Zr2TiNbGe2 in P-4m2
functional: r2SCAN
cell volume V (Z = 1): 110.1 Å³
volume per atom: 18.35 Å³

Ag2CdTiS2Se2 in Fmm2, no. 42
functional: LDA
cell volume V: 748.1 Å³
number of atoms in the cell: 32

Ac2AgAu in Fm-3m, no. 225
functional: PBE
cell volume V: 488.6 Å³
number of formula units Z: 4

ZrTe in P-6m2
functional: r2SCAN
cell volume V (2 atoms): 48.52 Å³